First-principles data

## Ba₂Pd₆AlB (R3̄m, No. 166)
r2SCAN results
B 2p orbital occupancy per atom: 2.5
barycentre of the filled part of the B 2p band referenced to the Fermi energy: -3.99 eV